{"compound": "Y₇Ga₁₆Bi", "space_group": "P6/mmm, #191", "method": "r2SCAN meta-GGA", "conventional cell volume [Å³]": 506.2, "number of formula units Z": 1}
{"compound": "Mn₂Rh₃C₄", "space_group": "P6₃/mmc, #194", "method": "DFT (PBE)", "unit-cell volume (Z = 2) [Å³]": 176.8, "volume per atom [Å³]": 9.820}
{"compound": "La3Ga2", "space_group": "I4/mmm", "method": "AM05", "unit cell volume (10 atoms) [Å³]": 271.6}
{"compound": "NbSTe", "space_group": "R3m, #160", "method": "PBE+D3(BJ)", "unit-cell volume (hexagonal axes) [Å³]": 195.2, "number of formula units Z": 3, "volume per atom [Å³]": 21.69}
{"compound": "ZnGeN₂", "space_group": "Ima2, #46", "method": "revPBE", "volume of the unit cell (Z = 4) [Å³]": 228.7}
{"compound": "TiNiCu", "space_group": "Cmcm, #63", "method": "BEEF-vdW", "unit-cell volume (Z = 4) [Å³]": 158.6}
{"compound": "LaY", "space_group": "R3m", "method": "r2SCAN meta-GGA", "unit cell volume (hexagonal axes) [Å³]": 632.6, "number of formula units Z": 9, "volume per atom [Å³]": 35.14}
{"compound": "Mg₃ZnCd", "space_group": "Cm, #8", "method": "HSE06 hybrid DFT", "volume of the conventional unit cell [Å³]": 213.5, "number of formula units Z": 2, "volume per atom [Å³]": 21.35}
{"compound": "Bi4Se3Te3", "space_group": "R3m", "method": "PET-OMat-S+D3(BJ) (machine-learned potential)", "unit cell volume (hexagonal axes, 30 atoms) [Å³]": 926.7, "volume per atom [Å³]": 30.89}
{"compound": "Zn₄SSeTe₂", "space_group": "Cm, #8", "method": "HSEsol", "unit cell volume (16 atoms) [Å³]": 388.4}
{"compound": "Ca₂BiCl", "space_group": "R3̄m, #166", "method": "r2SCANh", "unit-cell volume (hexagonal axes) [Å³]": 372.6, "number of atoms in the cell": 12}
{"compound": "Zn2Al2S5", "space_group": "C2", "method": "r2SCAN meta-GGA", "unit cell volume [Å³]": 741.6, "number of formula units Z": 4, "volume per atom [Å³]": 20.60}